Calculated properties

Q: What does r2SCAN+rVV10 give for Na2Pb(OH)6 (space group R-3, rhombohedral)?
A: The average Bader volume per Na atom is 8.0 Å3, the average Bader volume per Pb atom is 14.0 Å3, the average Bader volume per O atom is 16.5 Å3 and the average Bader volume per H atom is 2.4 Å3.

Task: estimate the r2SCAN result for TmAuAl (space group Pnma, orthorhombic).
Answer: average Bader volume per Tm atom 15.8 Å3, average Bader volume per Au atom 33.6 Å3 and average Bader volume per Al atom 10.5 Å3

Q: What does r2SCAN+rVV10 give for K2AgCdBr6 (space group P21/c, monoclinic)?
A: The average Bader volume per K atom is 21.6 Å3, the average Bader volume per Ag atom is 17.9 Å3, the average Bader volume per Cd atom is 17.2 Å3 and the average Bader volume per Br atom is 37.0 Å3.

Q: What does r2SCAN give for Mn4SnS8 (space group R-3m, rhombohedral)?
A: The average Bader volume per Mn atom is 9.6 Å3, the average Bader volume per Sn atom is 19.1 Å3 and the average Bader volume per S atom is 26.2 Å3.

Task: estimate the r2SCAN result for SrMgSi (space group Pnma).
Answer: average Bader volume per Sr atom 20.7 Å3, average Bader volume per Mg atom 8.3 Å3 and average Bader volume per Si atom 47.2 Å3

Q: What does r2SCAN+rVV10 give for C7H3CdNO4 (space group P21/c, monoclinic)?
A: The average Bader volume per Cd atom is 15.2 Å3, the average Bader volume per C atom is 8.3 Å3, the average Bader volume per O atom is 15.6 Å3, the average Bader volume per N atom is 13.9 Å3 and the average Bader volume per H atom is 5.5 Å3.

Q: What does r2SCAN+U give for Ag2FeInO4 (space group P-3m1, trigonal)?
A: The average Bader volume per Ag atom is 19.8 Å3, the average Bader volume per Fe atom is 8.2 Å3, the average Bader volume per In atom is 11.1 Å3 and the average Bader volume per O atom is 12.5 Å3.

Q: What does r2SCAN give for La3RuN (space group Pnma, orthorhombic)?
A: The average Bader volume per La atom is 23.6 Å3, the average Bader volume per Ru atom is 32.9 Å3 and the average Bader volume per N atom is 15.5 Å3.

Q: What does r2SCAN+rVV10 give for Ba4AuTe3 (space group Pmmm, orthorhombic)?
A: The average Bader volume per Ba atom is 30.0 Å3, the average Bader volume per Au atom is 48.8 Å3 and the average Bader volume per Te atom is 55.1 Å3.

Q: What does r2SCAN give for Mg4Ag3Au (space group R-3m)?
A: The average Bader volume per Mg atom is 6.1 Å3, the average Bader volume per Ag atom is 28.2 Å3 and the average Bader volume per Au atom is 33.7 Å3.

Q: What does r2SCAN+rVV10 give for FeTaTe4 (space group C2/m, monoclinic)?
A: The average Bader volume per Fe atom is 12.2 Å3, the average Bader volume per Ta atom is 15.2 Å3 and the average Bader volume per Te atom is 31.6 Å3.

Q: What does r2SCAN+U+rVV10 give for CuTa2F12 (space group P-1)?
A: The average Bader volume per Cu atom is 8.7 Å3, the average Bader volume per Ta atom is 8.7 Å3 and the average Bader volume per F atom is 14.1 Å3.